Simulation summary

Task: estimate the r²SCAN result for Zr₅CS₅ in C2/m, no. 12.
Answer: colour CIELAB (L*) 76, colour CIELAB (a*) 0.00, colour CIELAB (b*) 32 and colour CIELAB (C*) 32

Task: estimate the r²SCAN+rVV10 result for Sn(110) (I4₁/amd) on top of HfRu(100) (Pm3̄m), coincidence cell 3.
Answer: work of separation 3.92 J/m², shortest distance across 2.76 Å and contact potential 0.471 eV